Calculated properties

dimanganese silicate (Pnma); MS2; volume of the unit cell (28 atoms): 321.2 Å³
MgZnBr3Cl (P-1); PET-OMat-S+D3(BJ) (machine-learned potential); volume of the unit cell: 300.1 Å³; number of formula units Z: 2
TiRh7 (Fm-3m); hybrid DFT (HSE06); volume of the unit cell (Z = 4): 435.3 Å³
Cs2MoTlF6 (Fm-3m); DFT-PBE; volume of the unit cell: 874.1 Å³; number of formula units Z: 4
MnScZrF9 (P3m1); DFT (r2SCAN); volume of the unit cell (12 atoms): 205.7 Å³
Hg3SSe2 (P31m); DFT (r2SCAN); volume of the unit cell (Z = 2): 340.4 Å³; volume per atom: 28.36 Å³
Ag2HgSiSeS3 (Cm); r2SCANh; volume of the unit cell (Z = 2): 369.4 Å³
Rb2HfCl4Br2 (I4/m); DFT-PBEsol; volume of the unit cell (18 atoms): 550.9 Å³; volume per atom: 30.61 Å³
L12 PtCu3; SevenNet-l3i5 (machine-learned potential); volume of the unit cell: 51.64 Å³; number of atoms in the cell: 4; volume per atom: 12.91 Å³
Rb2Au2Ti2PN3 (Fmm2); DFT-PBEsol; volume of the unit cell (40 atoms): 943.1 Å³
Cs2CuNbSe4 (Fddd); r2SCAN+rVV10; volume of the unit cell: 2108 Å³; number of formula units Z: 8
Ga5AlN3As3 (P31m); BEEF-vdW; volume of the unit cell: 208.8 Å³; number of atoms in the cell: 12; volume per atom: 17.40 Å³
InGa3Al4P6As2 (Pm); PET-OMat-S+D3(BJ) (machine-learned potential); volume of the unit cell: 343.3 Å³; number of atoms in the cell: 16
Y2Ti2O3S3 (P-4m2); CHGNet 0.3.0 (machine-learned potential); volume of the unit cell: 178.6 Å³; number of formula units Z: 1
CaLaPd (Cmcm); DFT (r2SCAN); volume of the unit cell (Z = 4): 381.0 Å³
wurtzite CdSe (P63mc); DFT-PBEsol; volume of the unit cell: 112.6 Å³; number of atoms in the cell: 4
Ti4RuIrSi4 (C2/m); DFT (r2SCAN); volume of the unit cell (Z = 2): 294.0 Å³; volume per atom: 14.70 Å³
C13H15FN2O3 (P-1); r2SCAN+rVV10; volume of the unit cell: 593.6 Å³; number of formula units Z: 2
Ca2SCl2 (P-3m1); r2SCAN+D3(BJ); volume of the unit cell (5 atoms): 126.9 Å³
CuGe4Te4 (P-43m); DFT (r2SCAN); volume of the unit cell (Z = 1): 227.8 Å³; volume per atom: 25.31 Å³
Ba2HfSe4 (I4/mmm); PET-OMAD-S (machine-learned potential); volume of the unit cell: 423.2 Å³; number of formula units Z: 2
Cs2Li2Cd2Te3Se (C2); hybrid DFT (HSE06); volume of the unit cell (20 atoms): 666.0 Å³
GeSi2 (P-3m1); PET-OMAD-S (machine-learned potential); volume of the unit cell (Z = 2): 124.8 Å³; volume per atom: 20.79 Å³
K4TlF5 (I4); DFT-PBEsol; volume of the unit cell: 384.4 Å³; number of formula units Z: 2; volume per atom: 19.22 Å³